DFT results

double perovskite Cs2KTbCl6 / r2SCAN+rVV10 (remark: has imaginary modes) / phonon ω_min (imaginary modes negative) -43 1/cm / high-frequency edge of the phonon DOS 308 1/cm / highest long-wavelength LO phonon frequency ω_LO 300 1/cm
InV2O6 [C2, No. 5] / r2SCAN+U (remark: has imaginary modes) / phonon ω_min (imaginary modes negative) -142 1/cm / high-frequency edge of the phonon DOS 781 1/cm / highest long-wavelength LO phonon frequency ω_LO 754 1/cm
BiCd4O(BO3)3 [Cm] / DFT (r2SCAN) (remark: has imaginary modes) / phonon ω_min (imaginary modes negative) -46 1/cm / high-frequency edge of the phonon DOS 1344 1/cm / highest long-wavelength LO phonon frequency ω_LO 1342 1/cm
YBiRuO6 [P-31c, No. 163] / DFT (r2SCAN) (remark: has imaginary modes) / phonon ω_min (imaginary modes negative) -36 1/cm